MS-B86bl gives Ta4CoRh [F-43m, No. 216] (remark: not the ground state; doubtful) a unit cell volume (24 atoms) of 406.1 Å³ and a volume per atom of 16.92 Å³.

rev-vdW-DF2 gives SCl6 [Im-3m, No. 229] a unit cell volume of 353.6 Å³ and a number of formula units Z of 2.

HSE gives Cu2CdGeS3Te [Cm] a unit cell volume of 353.0 Å³ and a number of formula units Z of 2.

r²SCAN predicts that Hf2Pb [I4/mcm, No. 140] has a unit-cell volume (Z = 4) of 274.8 Å³.

r²SCAN gives Nb2B3 [Cmcm, No. 63] a conventional cell volume of 201.6 Å³ and a number of atoms in the cell of 20.

r²SCAN+rVV10 gives Hg2SnSe4 [I-4, No. 82] a unit cell volume of 393.7 Å³, a number of formula units Z of 2 and a volume per atom of 28.12 Å³.

r²SCAN+U gives Sr8Cu7BeF32 [Immm] a volume of the conventional unit cell (96 atoms) of 1339 Å³ and a volume per atom of 13.95 Å³.

r²SCAN gives Mo4N3 [Imm2] a unit cell volume of 151.9 Å³ and a number of formula units Z of 2.

GGA-PBEsol gives ordered Cs0.5Rb0.5Br [P-6m2, No. 187] a cell volume V of 171.7 Å³ and a number of atoms in the cell of 4.

r²SCAN gives U2FeIr3 [P6_3/mmc, No. 194] a volume of the conventional unit cell of 208.4 Å³ and a number of formula units Z of 2.

r²SCAN predicts that LiCa2AgCl6 [R3, No. 146] has a unit cell volume (hexagonal axes, Z = 3) of 735.4 Å³.

EAM (force field) gives Mg2Au3Ag4 [C2/m] a unit-cell volume (18 atoms) of 319.6 Å³ and a volume per atom of 17.75 Å³.

r²SCAN+U predicts that Ni2FeSbO6 [R3, No. 146] has a volume of the conventional unit cell (hexagonal axes) of 316.5 Å³, a number of formula units Z of 3 and a volume per atom of 10.55 Å³.

PET-OMAD-S (machine-learned potential) gives hcp Mn [P6_3/mmc, No. 194] a volume of the conventional unit cell of 20.62 Å³, a number of atoms in the cell of 2 and a volume per atom of 10.31 Å³.

r²SCAN+U gives Al2Np2O5 [P4/mmm, No. 123] a cell volume V (9 atoms) of 103.9 Å³.

r²SCAN gives GdCoGa5 [P4/mmm] a unit cell volume of 119.7 Å³ and a number of atoms in the cell of 7.

MACE-MPA-0+D3(BJ) (machine-learned potential) gives ordered CdSe0.5Te0.5 [P3m1, No. 156] a cell volume V (4 atoms) of 128.0 Å³.

PET-OMAD-S (machine-learned potential) gives alpha-Mg a volume of the unit cell of 44.83 Å³, a number of atoms in the cell of 2 and a volume per atom of 22.41 Å³.

r²SCAN+SOC gives AlPd2Ga [Cmcm, No. 63] a unit-cell volume of 229.2 Å³ and a number of formula units Z of 4.

r²SCAN+rVV10 predicts that TlSbF8 [P21] has a cell volume (Z = 2) of 339.4 Å³ and a volume per atom of 16.97 Å³.

r²SCAN predicts that Sc2CrC3 [Pbam, No. 55] has a cell volume V (24 atoms) of 267.1 Å³.

LDA gives C [R-3m, No. 166] a conventional cell volume (hexagonal axes, 12 atoms) of 107.6 Å³ and a volume per atom of 8.966 Å³.

r²SCAN gives Sn3Ge5 [Aem2] a conventional cell volume (64 atoms) of 1743 Å³.

GFN1-xTB (tight binding) predicts that Sn4Ge9Si3 [Cm, No. 8] has a unit cell volume of 814.7 Å³, a number of formula units Z of 2 and a volume per atom of 25.46 Å³.

GGA-PBEsol predicts that AlGaPAs [Pmm2, No. 25] has a cell volume of 86.08 Å³ and a number of atoms in the cell of 4.

r²SCAN+U gives Fe8V7O24 [P1, No. 1] a unit-cell volume (Z = 1) of 401.7 Å³.

PBE+U gives LiEu2Si3 [C2/m, No. 12] a cell volume of 542.2 Å³ and a number of formula units Z of 4.

PET-MAD-S 1.6 (machine-learned potential) gives MoW3O12 [Pm, No. 6] a volume of the conventional unit cell of 223.9 Å³, a number of formula units Z of 1 and a volume per atom of 13.99 Å³.

GGA-PBEsol predicts that TiTa2Nb2 [C2/m, No. 12] has a unit-cell volume (10 atoms) of 173.6 Å³ and a volume per atom of 17.36 Å³.

GGA-PBEsol gives Y3InP3N [P4/mmm, No. 123] a unit cell volume of 160.9 Å³, a number of atoms in the cell of 8 and a volume per atom of 20.11 Å³.

MACE-MPA-0+D3(BJ) (machine-learned potential) predicts that ordered InTe0.5Se0.5 [P-6m2, No. 187] has a unit cell volume of 259.3 Å³ and a number of atoms in the cell of 8.

GGA-PBEsol gives ScAl3Si2O10 [Pnn2, No. 34] a unit-cell volume of 364.9 Å³ and a number of formula units Z of 2.